monoclinic potassium sodium ruthenium fluoride K₂NaRuF₆ (space group P2₁/c) was studied in DFT (r2SCAN), where its distance to the next valence band of its spin equals 0.00 eV. orthorhombic CmBS₃ (space group Pna2₁) was studied in DFT (r2SCAN), where its distance to the next valence band of its spin equals 0.00 eV. AlTaW2O8 (space group P2/c) was studied in r²SCAN+U, where its distance to the next valence band of its spin equals 0.00 eV. Within r²SCAN+rVV10, triclinic potassium mercury ruthenium chloride KHg₂RuCl₈ (space group P1̄) is found to have a distance to the next valence band of its spin of 0.04 eV. monoclinic SbP₂O₇ (space group P2₁) was studied in DFT (r2SCAN), where its distance to the next valence band of its spin equals 2.61 eV. monoclinic PtCu₂Er₂Ba₃O₁₀ (space group C2/m) was studied in DFT (r2SCAN), where its distance to the next valence band of its spin equals 0.09 eV. tetragonal Ba₅Sb₃O (space group I4/mcm) was studied in r²SCAN+rVV10, where its distance to the next valence band of its spin equals 0.00 eV. Within DFT (r2SCAN), Ce2US6 (space group Immm) is found to have a distance to the next valence band of its spin of 0.02 eV. Within DFT (r2SCAN), monoclinic lithium technetium oxide Li₂TcO₃ (space group C2/c) is found to have a distance to the next valence band of its spin of 0.00 eV. Within r²SCAN+U, orthorhombic NiB₄O₇ (space group Cmcm) is found to have a distance to the next valence band of its spin of 0.05 eV. Within DFT (r2SCAN), orthorhombic rubidium copper cadmium fluoride RbCuCdF₆ (space group Imma) is found to have a distance to the next valence band of its spin of 0.24 eV. Within r²SCAN+U, cubic CaFeCmHfO₆ (space group F4̄3m) is found to have a distance to the next valence band of its spin of 0.00 eV. rhombohedral francium americium fluoride FrAmF₆ (space group R3̄) was studied in DFT (r2SCAN), where its distance to the next valence band of its spin equals 0.00 eV and its distance to the valence top of the other spin equals 1.17 eV. Within DFT (r2SCAN), NaMnP (space group P4/nmm) is found to have a distance to the next valence band of its spin of 0.00 eV. monoclinic Ce₂OC₂N₄ (space group C2/c) was studied in DFT (r2SCAN), where its distance to the next valence band of its spin equals 0.00 eV and its distance to the valence top of the other spin equals 2.31 eV. Mn3Fe5O12 (space group P1) was studied in r²SCAN+U, where its distance to the next valence band of its spin equals 0.01 eV.